Computed values

[r2SCAN with HSE06 band edges] Lu2Ti4O11 (C2/c), Al on Ti's site, site 8f at 0.03 0.48 0.4 (remark: further charges may be stable): free-to-bound emission linewidth at 300 K (electron capture in charge state 0) = 0.72 eV
[r2SCAN with HSE06 band edges] geikielite (TiMgO3) (No. 148), fluorine substitutional on oxygen (remark: further charges may be stable): emission FWHM at 300 K for hole capture in charge state 0 = 0.67 eV
[r2SCAN+rVV10] K2NaSbSe4 (I-42m): abs(CQ) for Na = 1.86 MHz, frequency of the uppermost Na NQR line = 0.931 MHz, antimony electric field gradient (Vzz) = -0.58 ×10²¹ V/m², ηQ(Sb) = 0.00, abs(CQ) for Sb = 7.62 MHz, frequency of the uppermost Sb NQR line = 2.29 MHz
[DFT-r2SCAN] In2Li2GeS6 (No. 9): position of the strongest Raman peak = 397 cm⁻¹, strongest Raman peak area as % of total spectral area = 13, absolute Raman scattering efficiency of the strongest line = 380 ×10⁻⁹ per cm per sr, sum of the scattering efficiencies of all Raman lines = 3000 ×10⁻⁹ per cm per sr, directionally averaged high-frequency permittivity = 4.79
[DFT-r2SCAN] IrLaSr2O6 (No. 148): mean Sr on-site force constant = 86 N/m, mean La on-site force constant = 198 N/m, mean Ir on-site force constant = 662 N/m, mean O on-site force constant = 146 N/m
[HSEsol] TiPo3O8 (Ia-3): calculated minimum vertical gap between the valence and conduction bands = 4.28 eV, bandgap calculated with spin–orbit coupling (SOC) = 3.64 eV, density = 8.64 g/cm3, E_hull (compound itself excluded from the hull) = 13 meV atom⁻¹
[r2SCAN+D3(BJ)] SnZrS2Se2 (No. 8): volume per atom = 24.7 Å3/atom
[HSE06 + SOC] LaP3O9 (C2221), holes: thermopower S with 1e+18 carriers/cm³ at 900 K = 788 μV/K, thermopower S with 1e+19 carriers/cm³ at 900 K = 590 μV/K, thermopower S with 1e+20 carriers/cm³ at 900 K = 391 μV/K, thermopower S with 1e+21 carriers/cm³ at 900 K = 188 μV/K
[DFT-r2SCAN] double perovskite OsLa2NaO6 (001) surface, terminated by a half-occupied layer of La over O, from the bulk band edges: CBM depth below vacuum = 1.39 eV
[DFT-HSE06] delafossite AlCuO2 (No. 166), +3% biaxial strain in the (10-10) plane, other dimensions held: calculated lowest direct band-gap energy E_dir = 4.016 eV
[r2SCAN+rVV10] C8H16Br2CuN8O2 (P21/c): dNN(C–H) = 1.08 Å, N–N nearest-neighbor distance = 1.28 Å, dNN(C–N) = 1.32 Å, dNN(C–O) = 1.41 Å, dNN(Cu–N) = 1.97 Å, dNN(Cu–Br) = 2.46 Å
[DFT-r2SCAN] Ti5Pd9P7 (Amm2): dNN(Pd–P) = 2.35 Å, dNN(Ti–P) = 2.51 Å